r2SCAN gives Zr2Ti4C3Sb3 in C2/c a mean Bader basin volume (Zr) of 13.4 Å³, a mean Bader basin volume (Ti) of 9.9 Å³, a mean Bader basin volume (C) of 14.7 Å³ and a mean Bader basin volume (Sb) of 27.0 Å³.
r2SCAN predicts that Pt2HfGa in P63/mmc has a mean Bader basin volume (Pt) of 21.2 Å³, a mean Bader basin volume (Hf) of 13.0 Å³ and a mean Bader basin volume (Ga) of 12.6 Å³.
r²SCAN+rVV10 gives Y6GeTe2Se3 in C2/m a mean Bader basin volume (Y) of 16.5 Å³, a mean Bader basin volume (Ge) of 34.8 Å³, a mean Bader basin volume (Te) of 39.1 Å³ and a mean Bader basin volume (Se) of 32.4 Å³.
r2SCAN predicts that CuHg2BS4 in I-4 has a mean Bader basin volume (Cu) of 13.6 Å³, a mean Bader basin volume (Hg) of 23.2 Å³, a mean Bader basin volume (B) of 3.9 Å³ and a mean Bader basin volume (S) of 22.5 Å³.
r²SCAN+rVV10 predicts that Na3Bi3USe8 in R-3m has a mean Bader basin volume (Na) of 9.7 Å³, a mean Bader basin volume (Bi) of 23.4 Å³, a mean Bader basin volume (U) of 20.8 Å³ and a mean Bader basin volume (Se) of 37.2 Å³.
r2SCAN gives Sc8Ge3PTe4 in R-3m a mean Bader basin volume (Sc) of 11.8 Å³, a mean Bader basin volume (Ge) of 31.8 Å³, a mean Bader basin volume (P) of 30.2 Å³ and a mean Bader basin volume (Te) of 37.0 Å³.
r2SCAN gives ZrCo3Ge2 in C2/m a mean Bader basin volume (Zr) of 14.1 Å³, a mean Bader basin volume (Co) of 12.6 Å³ and a mean Bader basin volume (Ge) of 15.6 Å³.
r2SCAN gives La6MoO12 in R-3 a mean Bader basin volume (La) of 18.9 Å³, a mean Bader basin volume (Mo) of 8.8 Å³ and a mean Bader basin volume (O) of 15.1 Å³.
r2SCAN gives K5TcO4Cl2 in Amm2 a mean Bader basin volume (K) of 20.8 Å³, a mean Bader basin volume (Tc) of 14.0 Å³, a mean Bader basin volume (O) of 20.2 Å³ and a mean Bader basin volume (Cl) of 34.7 Å³.
r2SCAN gives SrIr3Zn2 in P6/mmm a mean Bader basin volume (Sr) of 16.9 Å³, a mean Bader basin volume (Ir) of 21.3 Å³ and a mean Bader basin volume (Zn) of 12.0 Å³.
r²SCAN+rVV10 gives Sn6Br5Cl7 in Amm2 a mean Bader basin volume (Sn) of 23.6 Å³, a mean Bader basin volume (Br) of 40.7 Å³ and a mean Bader basin volume (Cl) of 34.1 Å³.
r²SCAN+rVV10 predicts that K3NaNp2Se6 in C2/m has a mean Bader basin volume (K) of 21.6 Å³, a mean Bader basin volume (Na) of 9.8 Å³, a mean Bader basin volume (Np) of 20.5 Å³ and a mean Bader basin volume (Se) of 39.3 Å³.
r2SCAN gives CoIr5 in P-62m a mean Bader basin volume (Co) of 9.4 Å³ and a mean Bader basin volume (Ir) of 14.7 Å³.
r2SCAN predicts that cubic spinel Zn2GeO4 in Fd-3m has a mean Bader basin volume (Zn) of 8.3 Å³, a mean Bader basin volume (Ge) of 7.9 Å³ and a mean Bader basin volume (O) of 11.9 Å³.
r2SCAN gives AgAu6Ga in P4/mmm a mean Bader basin volume (Ag) of 15.3 Å³, a mean Bader basin volume (Au) of 18.3 Å³ and a mean Bader basin volume (Ga) of 12.9 Å³.
r2SCAN predicts that Rh2Sn5 in C2/c has a mean Bader basin volume (Rh) of 20.5 Å³ and a mean Bader basin volume (Sn) of 22.0 Å³.
r2SCAN predicts that Ba8Hf3Sb4O24 in I4/mmm has a mean Bader basin volume (Ba) of 21.9 Å³, a mean Bader basin volume (Hf) of 9.9 Å³, a mean Bader basin volume (Sb) of 8.9 Å³ and a mean Bader basin volume (O) of 13.6 Å³.
r²SCAN+rVV10 gives Na2LiTaS4 in P-42m a mean Bader basin volume (Na) of 11.0 Å³, a mean Bader basin volume (Li) of 3.8 Å³, a mean Bader basin volume (Ta) of 14.7 Å³ and a mean Bader basin volume (S) of 41.5 Å³.
r2SCAN predicts that Rh6Ga5Si in Immm has a mean Bader basin volume (Rh) of 16.1 Å³, a mean Bader basin volume (Ga) of 10.9 Å³ and a mean Bader basin volume (Si) of 10.3 Å³.
r2SCAN predicts that FePd8 in I4/mmm has a mean Bader basin volume (Fe) of 10.5 Å³ and a mean Bader basin volume (Pd) of 15.2 Å³.
r2SCAN predicts that Mg2Au6Sn in C2/m has a mean Bader basin volume (Mg) of 5.7 Å³, a mean Bader basin volume (Au) of 22.6 Å³ and a mean Bader basin volume (Sn) of 17.6 Å³.
r2SCAN gives CuAu2Al2 in Pmmn a mean Bader basin volume (Cu) of 13.2 Å³, a mean Bader basin volume (Au) of 27.5 Å³ and a mean Bader basin volume (Al) of 7.7 Å³.
r²SCAN+U+rVV10 predicts that K2LiCrCl6 in P-3m1 has a mean Bader basin volume (K) of 22.1 Å³, a mean Bader basin volume (Li) of 3.3 Å³, a mean Bader basin volume (Cr) of 8.9 Å³ and a mean Bader basin volume (Cl) of 29.9 Å³.
r2SCAN gives Zn2InGa4 in Immm a mean Bader basin volume (Zn) of 15.6 Å³, a mean Bader basin volume (In) of 22.4 Å³ and a mean Bader basin volume (Ga) of 18.7 Å³.
r2SCAN gives Hf8FeCo2 in C2/m a mean Bader basin volume (Hf) of 17.7 Å³, a mean Bader basin volume (Fe) of 23.2 Å³ and a mean Bader basin volume (Co) of 21.0 Å³.
r2SCAN predicts that MgPd5Al6 in Cmmm has a mean Bader basin volume (Mg) of 5.4 Å³, a mean Bader basin volume (Pd) of 24.0 Å³ and a mean Bader basin volume (Al) of 8.4 Å³.
r2SCAN predicts that BaRh2Sn2 in P4/nmm has a mean Bader basin volume (Ba) of 25.1 Å³, a mean Bader basin volume (Rh) of 23.4 Å³ and a mean Bader basin volume (Sn) of 22.4 Å³.
r2SCAN predicts that Rb3In3SnO8 in R-3m has a mean Bader basin volume (Rb) of 22.9 Å³, a mean Bader basin volume (In) of 12.4 Å³, a mean Bader basin volume (Sn) of 10.4 Å³ and a mean Bader basin volume (O) of 15.1 Å³.
r²SCAN+rVV10 gives Ba(PF6)2 in P1 a mean Bader basin volume (Ba) of 22.9 Å³, a mean Bader basin volume (P) of 2.2 Å³ and a mean Bader basin volume (F) of 13.6 Å³.
r²SCAN+rVV10 predicts that C13H16N4OS in P-1 has a mean Bader basin volume (C) of 9.6 Å³, a mean Bader basin volume (H) of 5.9 Å³, a mean Bader basin volume (O) of 17.4 Å³, a mean Bader basin volume (N) of 13.1 Å³ and a mean Bader basin volume (S) of 33.7 Å³.
r2SCAN predicts that La2Ni4ZnSn3 in P-4m2 has a mean Bader basin volume (La) of 22.2 Å³, a mean Bader basin volume (Ni) of 16.7 Å³, a mean Bader basin volume (Zn) of 16.4 Å³ and a mean Bader basin volume (Sn) of 22.8 Å³.
r²SCAN+rVV10 gives RbSbS2 in P-1 a mean Bader basin volume (Rb) of 26.7 Å³, a mean Bader basin volume (Sb) of 25.9 Å³ and a mean Bader basin volume (S) of 32.2 Å³.